Task: estimate the DFT-LDA result for monoclinic InS2Se2Ta2 [#9] (Cc-type order, 71% pairs of dissimilar atoms).
Answer: computed band-gap energy 0.0 eV

Q: What does HSE give for monoclinic CoFe8Ni3 [#12]?
A: The computed band-gap energy is 0.0 eV.

Q: What does r2SCAN+rVV10 give for C14H12O4 [P-1]?
A: The computed band-gap energy is 2.6 eV.

Q: What does evGW0@r2SCAN give for tetragonal HgPbSe2 [#122]?
A: The computed band-gap energy is 1.6 eV.

Q: What does DD-r2SCANH with spin-orbit coupling give for orthorhombic ordered KMg0.5Zn0.5As [#72]?
A: The computed band-gap energy is 2.0 eV.

Task: estimate the HSE result for monoclinic AcBi2Rb3Se6 [#12].
Answer: computed band-gap energy 2.7 eV

Q: What does r2SCAN+rVV10 give for hexagonal CeH2HoI4 [#187] (remark: 4f levels left out)?
A: The computed band-gap energy is 0.8 eV.

Q: What does HSE give for Ag2Zn [Fmmm]?
A: The computed band-gap energy is 0.0 eV.

Q: What does r2SCAN+SOC give for hexagonal Co3Cr [#194]?
A: The computed band-gap energy is 0.0 eV.

Task: estimate the HSE result for LiTlSr2Br6 [R3].
Answer: computed band-gap energy 4.8 eV

Q: What does r2SCAN+SOC give for tetragonal HfO10Ta2W [#99] (shear strain of +3.6% between the [110] and [001] directions)?
A: The computed band-gap energy is 2.1 eV.

Task: estimate the TM result for orthorhombic Cr2MoNb2Ta [#65].
Answer: computed band-gap energy 0.0 eV

Q: What does r²SCAN give for tetragonal Fe2Hf3Pd [#123]?
A: The computed band-gap energy is 0.0 eV.

Q: What does HSE give for monoclinic C3H6N8O3 [#14]?
A: The computed band-gap energy is 3.7 eV.

Task: estimate the PBEsol+DMFT result for tetragonal CoNi2Pd [#123].
Answer: computed band-gap energy 0.0 eV

Task: estimate the HSE06+D3 result for orthorhombic P4Se5 [#33].
Answer: computed band-gap energy 2.2 eV

Q: What does HSE give for tetragonal O6ScTaZr [#102] (15 GPa)?
A: The computed band-gap energy is 4.8 eV.

Task: estimate the HSE result for monoclinic CdCl2FTl [#11].
Answer: computed band-gap energy 4.6 eV

Q: What does HSE give for tetragonal CaCu2O4 [#88]?
A: The computed band-gap energy is 2.3 eV.

Q: What does HSE give for Pt2Si3 [P-3m1] (on the lattice of Pt2Al3)?
A: The computed band-gap energy is 0.0 eV.

Q: What does r²SCAN give for orthorhombic O10Sr4Zr3 [#42]?
A: The computed band-gap energy is 3.9 eV.

Task: estimate the HSE result for orthorhombic O8VW3 [#71] (-3.6% strain along [001], no Poisson relaxation).
Answer: computed band-gap energy 0.0 eV

Q: What does SG4 give for MgScAg2 [P4/mmm] (on the lattice of MgYAg2)?
A: The computed band-gap energy is 0.0 eV.

Q: What does GGA-PBEsol give for trigonal S2Se4TiZr2 [#156]?
A: The computed band-gap energy is 0.0 eV.